Within DFT (r2SCAN), ThFe4Al8 (I4/mmm) is found to have a formation energy of -0.4 eV per atom.

Within DFT (r2SCAN), Fe3RuO6 (R3) is found to have a formation energy of -1.5 eV per atom.

BaGa2I8 (C2/m, #12) was studied in r2SCAN+rVV10, where its formation energy equals -0.9 eV per atom.

Within DFT (PBEsol), ordered Ba0.5Sr0.5Zn2 (Immm, #71) is found to have a formation energy of -0.2 eV per atom.

NbPtCu4 (F-43m, #216) was studied in DFT (PBEsol), where its formation energy equals -0.2 eV per atom.

A15 Zr3Au (Pm-3n) was studied in rev-vdW-DF2, where its formation energy equals -0.4 eV per atom.

Mg4ZnSe5 (R3m) was studied in r2SCAN+rVV10, where its formation energy equals -1.3 eV per atom.

Within mBEEF, AuNi2InSb (P3m1, #156) is found to have a formation energy of -0.3 eV per atom.

Within r2SCAN+rVV10, FrAsCl6 (C2/c, #15) is found to have a formation energy of -1.1 eV per atom.

Ho3Ag3Ga8 (Immm, #71) was studied in DFT (r2SCAN), where its formation energy equals -0.5 eV per atom.

Within PBEsol+D3, SbPO4 (Cmcm, #63) is found to have a formation energy of -1.9 eV per atom.

Within DFT (r2SCAN), Ti5CO2N2 (R-3m) is found to have a formation energy of -2.1 eV per atom.